Computed values

Calculations on CaLuIO6 (space group P-31c) with DFT-r2SCAN yield an electron effective mass in the ab plane of 0.65 mₑ and an electron effective mass along c of 0.90 mₑ.
Calculations on HgKRbO2 (space group I4mm) with DFT-r2SCAN yield an electron effective mass in the ab plane of 0.82 mₑ and an electron effective mass along c of 3.9 mₑ.
With r²SCAN+rVV10, we obtain for C17H20N2 (space group P2_1) an effective electron mass in the b direction of 12 mₑ and a conduction-band effective mass at 12° from the normal to the (001) plane of 17 mₑ.
With DFT-r2SCAN, we obtain for Pa2MgBa3O9 (space group P-3m1) an electron effective mass in the ab plane of 16 mₑ and an electron effective mass along c of 8.9 mₑ.
Calculations on TiV(PO4)3 (space group R3c) with DFT-r2SCAN yield an electron effective mass in the ab plane of 5.5 mₑ and an electron effective mass along c of 4.4 mₑ.
Calculations on Pb2SrS3 (space group Immm) with r²SCAN+rVV10 yield an effective electron mass in the b direction of 0.17 mₑ, an electron effective mass along a of 0.61 mₑ and an electron effective mass along c of 0.73 mₑ.
With r²SCAN+U, we obtain for BiMnO4 (space group P2/c) a conduction-band effective mass at 7° from the normal to the (001) plane of 0.80 mₑ, an electron mass 7° off the a-axis of 2.5 mₑ and an effective electron mass in the b direction of 3.1 mₑ.
Calculations on C13H13BrO3S (space group P-1) with r²SCAN+rVV10 yield an effective electron mass at 12° to the b* axis of 2.8 mₑ, an effective mass m_n* for electrons 21° away from [1−1−1] of 9.7 mₑ and an effective mass m_n* for electrons 5° away from [101] of 32 mₑ.
With r²SCAN+rVV10, we obtain for K6H4S (space group Cmcm) an electron effective mass along c of 1.4 mₑ, an electron effective mass along a of 1.4 mₑ and an effective electron mass in the b direction of 1.9 mₑ.
Calculations on Ce2ThS5 (space group Pnma) with DFT-r2SCAN yield an effective electron mass in the b direction of 1.2 mₑ, an electron effective mass along a of 1.9 mₑ and an electron effective mass along c of 2.0 mₑ.
Calculations on PuRb2I4Cl2 (space group P-1) with r²SCAN+rVV10 yield an electron effective mass along a of 9.2 mₑ.
With DFT-r2SCAN, we obtain for SmLaNa2S4 (space group P2/m) a conduction-band effective mass at 15° from the c axis of 0.56 mₑ, an effective electron mass in the b direction of 0.65 mₑ and an electron effective mass at 15° from the normal to the bc plane of 0.79 mₑ.
Calculations on ZrS2 (space group P63/mmc) with r²SCAN+rVV10 yield an electron effective mass in the ab plane of 0.52 mₑ and an electron effective mass along c of 0.82 mₑ.
With DFT-r2SCAN, we obtain for SnMg3SrN4 (space group I4_1/a) an electron effective mass in the ab plane of 0.23 mₑ and an electron effective mass along c of 0.25 mₑ.
With r²SCAN+rVV10, we obtain for C20H19N (space group P-1) an effective mass m_n* for electrons 5° away from [01−1] of 2.0 mₑ and an electron mass 23° off the a-axis of 7.6 mₑ.
Calculations on Al2S2IBr (space group Cm) with r²SCAN+rVV10 yield an effective electron mass in the b direction of 0.22 mₑ, a conduction-band effective mass at 5° from the c axis of 1.9 mₑ and an electron effective mass at 5° from the normal to the bc plane of 14 mₑ.
With DFT-r2SCAN, we obtain for CuEr2KSe4 (space group Cmcm) an electron effective mass along a of 0.27 mₑ, an effective electron mass in the b direction of 1.1 mₑ and an electron effective mass along c of 2.8 mₑ.
With r²SCAN+rVV10, we obtain for C8H2O4Cl4 (space group P21/c) an effective electron mass in the b direction of 6.6 mₑ and an electron effective mass along a of 7.3 mₑ.
With r²SCAN+rVV10, we obtain for Tl2CdSiSe4 (space group I-42m) an electron effective mass in the ab plane of 0.58 mₑ and an electron effective mass along c of 0.28 mₑ.
With r²SCAN+rVV10, we obtain for FeBa2SbS5 (space group Pnma) an electron effective mass along c of 14 mₑ.
Calculations on La4Si2O7Se3 (space group I41/amd) with DFT-r2SCAN yield an electron effective mass in the ab plane of 6.8 mₑ and an electron effective mass along c of 1.8 mₑ.
Calculations on AuTbSrTe3 (space group Cmcm) with r²SCAN+rVV10 yield an electron effective mass along a of 0.34 mₑ, an electron effective mass along c of 1.4 mₑ and an effective electron mass in the b direction of 1.8 mₑ.
With r²SCAN+U, we obtain for BiNi2SnO6 (space group R3) an electron effective mass in the ab plane of 0.73 mₑ and an electron effective mass along c of 0.62 mₑ.
Calculations on PdK6As2 (space group R-3m) with r²SCAN+rVV10 yield an electron effective mass in the ab plane of 0.36 mₑ and an electron effective mass along c of 0.15 mₑ.
Calculations on Sr3Al2WO9 (space group P-3m1) with DFT-r2SCAN yield an electron effective mass in the ab plane of 1.2 mₑ and an electron effective mass along c of 2.9 mₑ.
With r²SCAN+rVV10, we obtain for InHoSrBr6 (space group P-31c) an electron effective mass in the ab plane of 1.5 mₑ and an electron effective mass along c of 0.93 mₑ.
With r²SCAN+rVV10, we obtain for C11H22INO2 (space group P2_1) an electron effective mass at 8° from the normal to the bc plane of 1.1 mₑ, an effective electron mass in the b direction of 1.2 mₑ and a conduction-band effective mass at 8° from the c axis of 2.3 mₑ.
Calculations on Mn3O4F2 (space group P1) with r²SCAN+U yield an electron mass 23° off the a-axis of 1.4 mₑ, an effective mass m_n* for electrons 15° away from [1−10] of 3.3 mₑ and a conduction-band effective mass at 4° from the normal to the (001) plane of 5.0 mₑ.
With r²SCAN+rVV10, we obtain for C10H5FO3 (space group P-1) an electron effective mass along a of 0.78 mₑ and a conduction-band effective mass at 7° to the b direction of 9.1 mₑ.
Calculations on In2Zn2O5 (space group R3m) with DFT-r2SCAN yield an electron effective mass in the ab plane of 0.21 mₑ and an electron effective mass along c of 0.20 mₑ.
Calculations on Ba4O3F2 (space group C2/m) with DFT-r2SCAN yield an effective electron mass in the b direction of 0.58 mₑ, an electron effective mass at 12° from the normal to the bc plane of 0.61 mₑ and a conduction-band effective mass at 12° from the c axis of 0.89 mₑ.
With r²SCAN+rVV10, we obtain for C6H7Br2NO (space group P21/c) an effective electron mass in the b direction of 1.5 mₑ, a conduction-band effective mass at 3° from the c axis of 4.0 mₑ and an electron effective mass at 3° from the normal to the bc plane of 26 mₑ.